Simulation summary

compound, space group, system, theory, result, experiment
C12H24INaO6, No. 148, "(01-12)-oriented surface, top layer 2 H (out of H3C), then H (out of H2C2O), C, C (out of HC), H and NaO2I and, on the other side, top layer H, then H, H (out of HC), HC2O (out of H2C2O), O, H, HC (out of H3C) and H", r2SCAN+rVV10, "mean surface excess energy per unit area 0.24 J/m2; energy of occupied surface states above the valence band maximum 0.48 eV; depth of empty surface states below the conduction band minimum 0.68 eV; average of the principal surface stresses (mean of both faces, tension positive) 0.2 N/m", -
CuMg4Rh, No. 97, "(100)-oriented surface, top layer RhCu, then 2 Mg and, on the other side, top layer 2 Mg, then 2 Mg", r2SCAN, "mean surface excess energy per unit area 1.30 J/m2; average of the principal surface stresses (mean of both faces, tension positive) 0.8 N/m", -
MgZn7Se8, F-43m, "(110) surface, ending in MgZn3Se4 over Zn4Se4 and, on the other side, ending in Zn4Se4 over MgZn3Se4", r2SCAN, "mean surface excess energy per unit area 0.43 J/m2; average of the principal surface stresses (mean of both faces, tension positive) 0.3 N/m", -
Ca3Ga3Ge3O14, No. 150, "(11-20)-oriented surface, top layer Ga, then 2 Ca and, on the other side, top layer 2 O, then 2 Ga", r2SCAN, "mean surface excess energy per unit area 0.88 J/m2; average of the principal surface stresses (mean of both faces, tension positive) 0.6 N/m", -
Co6FeMn, No. 38, "(011)-oriented surface, top layer half a plane of Co, then 2 Co and FeCo and, on the other side, top layer half a plane of Co, then MnCo", r2SCAN, "mean surface excess energy per unit area 2.71 J/m2; average of the principal surface stresses (mean of both faces, tension positive) 1.7 N/m", -
Sr2CaPd4Sb3, P-4m2, "(001) surface, ending in CaSb over Pd and, on the other side, ending in Pd over Sr", r2SCAN, "mean surface excess energy per unit area 0.74 J/m2; average of the principal surface stresses (mean of both faces, tension positive) 1.5 N/m", -
Al8Fe4Y, No. 139, "(101)-oriented surface, top layer YFe2Al2, then Al and, on the other side, top layer Al, then Al and Fe2Al2", r2SCAN, "mean surface excess energy per unit area 1.85 J/m2; average of the principal surface stresses (mean of both faces, tension positive) 0.6 N/m", -
CsCl-type IrTi, -, "(111)-oriented surface, top layer Ir, then Ti and, on the other side, top layer Ti, then Ir", r2SCAN, "mean surface excess energy per unit area 1.97 J/m2; average of the principal surface stresses (mean of both faces, tension positive) 2.1 N/m", -
silica, No. 12, "(001)-oriented surface, top layer half a plane of O, then 2 Si", r2SCAN, "mean surface excess energy per unit area 1.43 J/m2; energy of occupied surface states above the valence band maximum 1.48 eV; depth of empty surface states below the conduction band minimum 0.14 eV; average of the principal surface stresses (mean of both faces, tension positive) -0.1 N/m", SiO2 (phase not stated): mean surface energy = 0.287 J/m² (surface free energy in vacuo)
CuGaSTe, No. 9, "(11-1)-oriented surface, top layer Cu, then S and, on the other side, top layer Te, then Ga", r2SCAN, "mean surface excess energy per unit area 0.42 J/m2; average of the principal surface stresses (mean of both faces, tension positive) 0.0 N/m", -
Fe3Ga2Mn3, No. 47, "(112)-oriented surface, top layer Fe3Ga2Mn3, then Fe3Ga2Mn3", r2SCAN, "mean surface excess energy per unit area 1.74 J/m2; average of the principal surface stresses (mean of both faces, tension positive) 1.2 N/m", -
MnScSi, No. 189, "(0001)-oriented surface, top layer Mn3Si2, then Sc3Si and, on the other side, top layer Sc3Si, then Mn3Si2", r2SCAN, "mean surface excess energy per unit area 1.86 J/m2; average of the principal surface stresses (mean of both faces, tension positive) 0.9 N/m", -
Mo2SSe3, No. 187, "(0001)-oriented surface, top layer Se, then Mo, Se, Se, Mo, Se and S and, on the other side, top layer Se, then Mo, Se and S", r2SCAN+rVV10, "mean surface excess energy per unit area 0.20 J/m2; cleavage energy 25.1 meV Å⁻²; average of the principal surface stresses (mean of both faces, tension positive) 0.0 N/m", -
AuGaHf, No. 187, "(0001)-oriented surface, top layer Au, then Ga and, on the other side, top layer Hf, then Au", r2SCAN, "mean surface excess energy per unit area 1.69 J/m2; average of the principal surface stresses (mean of both faces, tension positive) -1.7 N/m", -
Ba3O9SrTa2, No. 164, "(01-11)-oriented surface, top layer BaO, then Ba and, on the other side, top layer Ba, then O", r2SCAN, "mean surface excess energy per unit area 0.90 J/m2; average of the principal surface stresses (mean of both faces, tension positive) 0.3 N/m", -
B2CIr2La, No. 139, "(110)-oriented surface, top layer 2 Ir, then LaB2C and, on the other side, top layer LaB2C, then 2 Ir", r2SCAN, "mean surface excess energy per unit area 1.71 J/m2; average of the principal surface stresses (mean of both faces, tension positive) 1.3 N/m", -
B2 RuTa, -, "(100)-oriented surface, top layer Ru, then Ta and, on the other side, top layer Ta, then Ru", r2SCAN, "mean surface excess energy per unit area 2.79 J/m2; average of the principal surface stresses (mean of both faces, tension positive) 2.9 N/m", -
Au4Sb3Sn, No. 221, "(111)-oriented surface, top layer Sb (out of SnSb3), then 3 Au (out of 4 Au) and SnSb3 and, on the other side, top layer Au (out of 4 Au), then SnSb2 (out of SnSb3) and 4 Au", r2SCAN, "mean surface excess energy per unit area 0.75 J/m2; average of the principal surface stresses (mean of both faces, tension positive) -0.1 N/m", -
BaCuSi, P213, "(110) surface, ending in 2 Ba over BaCuSi and, on the other side, ending in BaCuSi over Si", r2SCAN, "mean surface excess energy per unit area 0.82 J/m2; average of the principal surface stresses (mean of both faces, tension positive) 0.4 N/m", -
Mn2TiV3(PO4)6, R3, "(01-12) surface, ending in half a plane of Mn over 2 O and 4 O and, on the other side, ending in half a plane of Mn over 2 O", r2SCAN, "mean surface excess energy per unit area 0.79 J/m2; average of the principal surface stresses (mean of both faces, tension positive) 0.4 N/m", -
FeTa8, No. 139, "(110)-oriented surface, top layer Ta2Fe, then 3 Ta and, on the other side, top layer 3 Ta, then 3 Ta", r2SCAN, "mean surface excess energy per unit area 2.52 J/m2; average of the principal surface stresses (mean of both faces, tension positive) 2.5 N/m", -
AlB2Ir5Mg2, No. 127, "(100)-oriented surface, top layer B, then Ir and, on the other side, top layer Mg, then Ir", r2SCAN, "mean surface excess energy per unit area 2.36 J/m2; average of the principal surface stresses (mean of both faces, tension positive) 1.5 N/m", -
weberite-type Ag2O7Te2, -, "(011)-oriented surface, top layer 3 O, then O and, on the other side, top layer O, then 2 O", r2SCAN, "mean surface excess energy per unit area 0.94 J/m2; average of the principal surface stresses (mean of both faces, tension positive) 2.2 N/m", -
Ba3Bi2O7, No. 139, "(103)-oriented surface, top layer half a plane of Ba, then O", r2SCAN, "mean surface excess energy per unit area 0.72 J/m2; average of the principal surface stresses (mean of both faces, tension positive) 0.7 N/m", -